DFT results

crystal  space group  case  functional  lattice thermal conductivity along the a axis [W/m·K]  lattice thermal conductivity κ<sub>l</sub> in the b direction [W/m·K]  phonon thermal conductivity parallel to c [W/m·K]
Mn<sub>3</sub>Cu<sub>2</sub>O<sub>8</sub>  C2/m  at 600 K  r²SCAN+U  4.7  7.7  7.3